Calculated properties

## Ta₄SiC [P2/m]
MS-PBEl results
unit cell volume (6 atoms): 94.99 Å³
volume per atom: 15.83 Å³

## PaOsSb₃ [Pbcm]
r2SCAN results
unit cell volume: 944.8 Å³
number of formula units Z: 8

## HfAs [Fm3̄m]
r2SCAN results
unit-cell volume (Z = 4): 157.4 Å³

## Mg₇Gd₆Cu₁₆ [Fm3̄m]
PBE+U results
volume of the conventional unit cell: 2096 Å³
number of formula units Z: 4
volume per atom: 18.07 Å³

## Zr₅Ga₃ [P6₃/mcm]
r2SCAN results
unit cell volume (Z = 2): 327.0 Å³

## TaRhGe [Pnma]
r2SCAN results
cell volume (12 atoms): 182.8 Å³
volume per atom: 15.23 Å³

## WMoRu₂ [I4/mmm]
rMS-RPBEl results
cell volume V (8 atoms): 117.0 Å³

## D022 VNi₃
LDA results
conventional cell volume: 83.44 Å³
number of formula units Z: 2
volume per atom: 10.43 Å³

## LiNdGeO4 [Pbcn]
r2SCAN results
unit cell volume: 329.6 Å³
number of atoms in the cell: 28
volume per atom: 11.77 Å³

## Sr₁₆Sc₇GaW₈O₄₈ [P1̄]
HSE06 results
cell volume: 1023 Å³
number of atoms in the cell: 80

## Heusler ScNi₂In
HSE06 results
unit cell volume: 242.4 Å³
number of atoms in the cell: 16
volume per atom: 15.15 Å³

## paramelaconite (Cu₄O₃)
r2SCAN results
conventional cell volume (28 atoms): 331.0 Å³

## HgZn₃Te₄ [R3m]
LDA results
cell volume (hexagonal axes): 694.0 Å³
number of formula units Z: 3
volume per atom: 28.92 Å³

## Ti₆NbAl₅ [Cmmm]
r2SCAN results
cell volume (Z = 2): 390.9 Å³
volume per atom: 16.29 Å³

## orthorhombic Ba2SiO4 [Pnma]
r2SCAN results
volume of the conventional unit cell: 448.0 Å³
number of atoms in the cell: 28

## Co3Cu2Ni [C2/m]
PBEsol results
volume of the conventional unit cell (12 atoms): 129.3 Å³

## Pu₂SOH₂ [P4̄m2]
r2SCAN results
cell volume V: 98.31 Å³
number of atoms in the cell: 6
volume per atom: 16.39 Å³

## AuBe5-type ZrNi₅
HSE06 results
volume of the conventional unit cell (24 atoms): 298.8 Å³

## KCaOsO₄ [P4/nmm]
r2SCAN results
unit cell volume: 190.3 Å³
number of formula units Z: 2

## KTi2O2N [P63/mmc]
r2SCAN results
unit cell volume: 135.4 Å³
number of formula units Z: 2

## Pd₂Ni [I4/mmm]
PBEsol results
conventional cell volume (Z = 2): 79.69 Å³

## ScCrFeCoO₆ [R3]
PBEsol results
cell volume (hexagonal axes): 291.1 Å³
number of formula units Z: 3

## Sr₈ON₄ [F4̄3m]
r2SCAN+rVV10 results
cell volume V (Z = 4): 1295 Å³

## SnPtS₄ [P2/m]
PBE+D3(BJ) results
unit cell volume (Z = 1): 119.9 Å³
volume per atom: 19.98 Å³

## SrMg₂FeH₈ [P3̄m1]
PBE results
unit cell volume (12 atoms): 115.1 Å³

## KLaTe₂ [R3̄m]
SCAN results
cell volume V (hexagonal axes, Z = 3): 467.9 Å³

## MgAu₂F₁₂ [P4̄m2]
SevenNet-l3i5+D3(BJ) (machine-learned potential) results
remark: doubtful: it relaxed to a cell whose proportions differ from the given one's by over 8%
cell volume V: 253.3 Å³
number of atoms in the cell: 15
volume per atom: 16.89 Å³

## KLaSiS₄ [P2₁]
r2SCAN+rVV10 results
cell volume V: 355.7 Å³
number of atoms in the cell: 14

## SrCuO₂ [Cmmm]
SevenNet-l3i5 (machine-learned potential) results
volume of the conventional unit cell (Z = 4): 219.8 Å³

## HfS₂ [C2/m]
optB88-vdW results
cell volume V (Z = 6): 396.8 Å³
volume per atom: 22.04 Å³

## hexagonal LaBr3 [P63/m]
RPBE results
remark: it relaxed far from the starting structure
unit cell volume (8 atoms): 508.2 Å³

## NBrCl₄ [R3m]
optB86b-vdW results
conventional cell volume (hexagonal axes): 450.4 Å³
number of atoms in the cell: 18